Simulation summary

* YSnBi (Cmcm): r2SCAN+rVV10 absorption of a small sphere in water (400 to 700 nm) 16 μm²/μm³, absorption of a small sphere in water (700 to 1350 nm) 4.8 μm²/μm³
* PuTe2 (P4/nmm): r2SCAN+rVV10 absorption of a small sphere in water (400 to 700 nm) 19 μm²/μm³, absorption of a small sphere in water (700 to 1350 nm) 7.8 μm²/μm³
* MnNi$_{9}$Ge$_{2}$ (P4/mmm): r2SCAN absorption of a small sphere in water (400 to 700 nm) 15 μm²/μm³, absorption of a small sphere in water (700 to 1350 nm) 3.4 μm²/μm³
* VNi4Zn3 (P4/mmm): r2SCAN absorption of a small sphere in water (400 to 700 nm) 18 μm²/μm³, absorption of a small sphere in water (700 to 1350 nm) 4.2 μm²/μm³
* Ga$_{3}$Sn (Cmcm): r2SCAN absorption of a small sphere in water (400 to 700 nm) 3.9 μm²/μm³, absorption of a small sphere in water (700 to 1350 nm) 0.97 μm²/μm³
* β-Au$_{7}$Ga$_{2}$: r2SCAN absorption of a small sphere in water (400 to 700 nm) 18 μm²/μm³, absorption of a small sphere in water (700 to 1350 nm) 2.9 μm²/μm³
* LaPd$_{5}$Ge$_{2}$ (Immm): r2SCAN absorption of a small sphere in water (400 to 700 nm) 19 μm²/μm³, absorption of a small sphere in water (700 to 1350 nm) 5.1 μm²/μm³
* BaPdCu$_{2}$Ga$_{4}$ (R$\bar{3}$m): r2SCAN absorption of a small sphere in water (400 to 700 nm) 21 μm²/μm³, absorption of a small sphere in water (700 to 1350 nm) 4.8 μm²/μm³